Compound & Functional & Interface energy E$_{int}$ [J/m²] \\
\hline
Nb on BeTe(001) & DFT (r2SCAN) & 0.764 \\
Ga on Ga2AsP(001) & DFT (r2SCAN) & 0.704 \\
c-BN(001)–TaNi$_2$ interface & DFT (r2SCAN) & 4.06 \\
3C-SiC(100)–Zr interface & DFT (r2SCAN) & 0.67 \\
GaN(10-10)–ScH$_2$ interface & DFT (r2SCAN) & -0.02 \\
SiGe(100)–HfRh$_3$ interface & DFT (r2SCAN) & -0.70 \\
AlN(0001)–ScB$_{12}$ interface & DFT (r2SCAN) & 1.60 \\
Cd$_2$SeTe(001)–Mg$_2$Y interface & DFT (r2SCAN) & -1.51 \\
ZrIr2 on GaN(0001) & DFT (r2SCAN) & 1.09 \\
AlGaAs$_2$(001)–VGe$_2$ interface & DFT (r2SCAN) & 1.13 \\
Ga$_2$AsP(001)–Zr$_2$Pd interface & DFT (r2SCAN) & -0.88 \\
Co2Si on AlN(000-1) & DFT (r2SCAN) & 2.65 \\
In$_2$AsP(110)–Ta interface & DFT (r2SCAN) & -0.208 \\
CuGa2 on AlAs(001) & DFT (r2SCAN) & 0.74 \\
InGaP$_2$(001)–ScAl$_3$ interface & DFT (r2SCAN) & 0.39 \\
GaN(0001)–IrSn$_2$ interface & DFT (r2SCAN) & 1.76 \\
CdS(0001)–Cu interface & DFT (r2SCAN) & 0.840 \\
AlGaN$_2$(0001)–MgY interface & DFT (r2SCAN) & -0.45 \\
GaN(0001)–Sn$_4$As$_3$ interface & DFT (r2SCAN) & 1.63 \\
Ge(100)–ZrSi$_2$ interface & DFT (r2SCAN) & 0.72 \\
InGaP$_2$(001)–Pt interface & DFT (r2SCAN) & -1.16 \\
Ga$_2$AsSb(110)–Zr$_5$Si$_3$ interface & DFT (r2SCAN) & 0.17 \\
AlN(10-10)–V$_3$Sb interface & DFT (r2SCAN) & 2.28 \\
TaSi2 on ZnS(110) & DFT (r2SCAN) & 1.45 \\